DFT results

* CsWCl₆ (C2/c, no. 15): r2SCAN+U+rVV10 isochoric heat capacity (50 K) 79.2 J/(mol K), isochoric heat capacity (100 K) 132.0 J/(mol K), isochoric heat capacity (200 K) 173.6 J/(mol K), isochoric heat capacity (298 K) 186.4 J/(mol K), isochoric heat capacity (600 K) 196.0 J/(mol K), isochoric heat capacity (1000 K) 198.4 J/(mol K)
* Ba(N3)2 (P21/m): r²SCAN isochoric heat capacity (50 K) 37.8 J/(mol K), isochoric heat capacity (100 K) 76.3 J/(mol K), isochoric heat capacity (200 K) 105.0 J/(mol K), isochoric heat capacity (298 K) 119.7 J/(mol K), isochoric heat capacity (600 K) 143.5 J/(mol K), isochoric heat capacity (1000 K) 158.2 J/(mol K)
* Ba₅B₄O₁₀F₂ (C2/c, no. 15): r²SCAN isochoric heat capacity (50 K) 109 J/(mol K), isochoric heat capacity (100 K) 218 J/(mol K), isochoric heat capacity (200 K) 317 J/(mol K), isochoric heat capacity (298 K) 374 J/(mol K), isochoric heat capacity (600 K) 458 J/(mol K), isochoric heat capacity (1000 K) 496 J/(mol K)
* MnScO₃ (P6₃cm, no. 185): r2SCAN+U isochoric heat capacity (50 K) 7.5 J/(mol K), isochoric heat capacity (100 K) 30.0 J/(mol K), isochoric heat capacity (200 K) 71.5 J/(mol K), isochoric heat capacity (298 K) 94.0 J/(mol K), isochoric heat capacity (600 K) 115.5 J/(mol K), isochoric heat capacity (1000 K) 121.0 J/(mol K)
* Cr4V2O9 (P-3c1): r2SCAN+U isochoric heat capacity (50 K) 14 J/(mol K), isochoric heat capacity (100 K) 70 J/(mol K), isochoric heat capacity (200 K) 198 J/(mol K), isochoric heat capacity (298 K) 270 J/(mol K), isochoric heat capacity (600 K) 342 J/(mol K), isochoric heat capacity (1000 K) 363 J/(mol K)
* C₇H₆N₄S (P1̄, no. 2): r2SCAN+rVV10 isochoric heat capacity (50 K) 45 J/(mol K), isochoric heat capacity (100 K) 86 J/(mol K), isochoric heat capacity (200 K) 142 J/(mol K), isochoric heat capacity (298 K) 187 J/(mol K), isochoric heat capacity (600 K) 290 J/(mol K), isochoric heat capacity (1000 K) 358 J/(mol K)
* AgAuGa2Te4 (I-4): r2SCAN+rVV10 isochoric heat capacity (50 K) 97.6 J/(mol K), isochoric heat capacity (100 K) 154.4 J/(mol K), isochoric heat capacity (200 K) 185.6 J/(mol K), isochoric heat capacity (298 K) 192.8 J/(mol K), isochoric heat capacity (600 K) 197.6 J/(mol K), isochoric heat capacity (1000 K) 199.2 J/(mol K)
* Mg₃Ti₂O₇ (Cmc2₁, no. 36): r²SCAN isochoric heat capacity (50 K) 17 J/(mol K), isochoric heat capacity (100 K) 71 J/(mol K), isochoric heat capacity (200 K) 169 J/(mol K), isochoric heat capacity (298 K) 222 J/(mol K), isochoric heat capacity (600 K) 276 J/(mol K), isochoric heat capacity (1000 K) 290 J/(mol K)
* MgWO4 (P2/c): r²SCAN isochoric heat capacity (50 K) 14.4 J/(mol K), isochoric heat capacity (100 K) 40.8 J/(mol K), isochoric heat capacity (200 K) 83.4 J/(mol K), isochoric heat capacity (298 K) 107.4 J/(mol K), isochoric heat capacity (600 K) 135.6 J/(mol K), isochoric heat capacity (1000 K) 144.0 J/(mol K); vs lab value: heat capacity = 109 J/(mol K) (296.01 K)
* LaAu₂(SO₄)₄ (C2/m, no. 12): r²SCAN isochoric heat capacity (50 K) 90 J/(mol K), isochoric heat capacity (100 K) 182 J/(mol K), isochoric heat capacity (200 K) 297 J/(mol K), isochoric heat capacity (298 K) 373 J/(mol K), isochoric heat capacity (600 K) 492 J/(mol K), isochoric heat capacity (1000 K) 540 J/(mol K)
* Pt₂CuIn (P4/mmm, no. 123): r²SCAN isochoric heat capacity (50 K) 42.0 J/(mol K), isochoric heat capacity (100 K) 76.0 J/(mol K), isochoric heat capacity (200 K) 92.8 J/(mol K), isochoric heat capacity (298 K) 96.4 J/(mol K), isochoric heat capacity (600 K) 98.8 J/(mol K), isochoric heat capacity (1000 K) 99.6 J/(mol K)
* CsW₃Cl₉ (P3̄, no. 147): r2SCAN+U+rVV10 isochoric heat capacity (50 K) 104 J/(mol K), isochoric heat capacity (100 K) 195 J/(mol K), isochoric heat capacity (200 K) 276 J/(mol K), isochoric heat capacity (298 K) 300 J/(mol K), isochoric heat capacity (600 K) 317 J/(mol K), isochoric heat capacity (1000 K) 322 J/(mol K)